When RbTlF4 (I41/amd) is calculated with DFT (PBE), the conventional cell volume is 404.2 Å³ and the number of atoms in the cell is 24.

We ran DFT (PBEsol) on Fe₅Ge (iron germanide) (#164) and found that its unit cell volume is 67.68 Å³ and its number of atoms in the cell is 6.